We ran DFT-r2SCAN on Sc$_{6}$Pt$_{5}$ (space group Immm, No. 71) and found that its width of hyperbolic range is 0.00 eV and its mean interband ε2 from 800 to 2500 nm is 44.

When AgIn2Ga9 (space group P4/mmm) is calculated with DFT-r2SCAN, the width of hyperbolic range is 0.00 eV and the mean interband ε2 from 800 to 2500 nm is 86.

We ran DFT-r2SCAN on Ba$_{3}$Pd$_{2}$In$_{9}$ (space group Immm, No. 71) and found that its width of hyperbolic range is 0.00 eV and its mean interband ε2 from 800 to 2500 nm is 42.

We ran DFT-r2SCAN on Ca$_{3}$Zn$_{9}$Si$_{2}$ (space group Immm, No. 71) and found that its width of hyperbolic range is 0.00 eV and its mean interband ε2 from 800 to 2500 nm is 46.

When Mg2IrAu (space group I4/mmm) is calculated with DFT-r2SCAN, the width of hyperbolic range is 0.00 eV and the mean interband ε2 from 800 to 2500 nm is 26.

We ran DFT-r2SCAN on La8IrIn2 (space group C2/m) and found that its width of hyperbolic range is 0.00 eV and its mean interband ε2 from 800 to 2500 nm is 44.

We ran DFT-r2SCAN on Ca$_{5}$PdZn$_{4}$ (space group P4/mmm, No. 123) and found that its width of hyperbolic range is 0.00 eV and its mean interband ε2 from 800 to 2500 nm is 18.

We ran DFT-r2SCAN on Sr$_{2}$LaY (space group P4mm, No. 99) and found that its width of hyperbolic range is 0.00 eV and its mean interband ε2 from 800 to 2500 nm is 34.

When Mo$_{2}$NiRh$_{6}$ (space group C2/m, No. 12) is calculated with DFT-r2SCAN, the width of hyperbolic range is 0.00 eV and the mean interband ε2 from 800 to 2500 nm is 101.

We ran DFT-r2SCAN on Ca$_{2}$Cu$_{4}$Zn$_{3}$Ga (space group P$\bar{4}$m2, No. 115) and found that its width of hyperbolic range is 0.00 eV and its mean interband ε2 from 800 to 2500 nm is 50.

We ran DFT-r2SCAN on Ag2Ga2Bi (space group I4/mmm) and found that its width of hyperbolic range is 0.00 eV and its mean interband ε2 from 800 to 2500 nm is 40.

When Ca4ZnIn3 (space group P4/mmm) is calculated with DFT-r2SCAN, the width of hyperbolic range is 0.00 eV and the mean interband ε2 from 800 to 2500 nm is 15.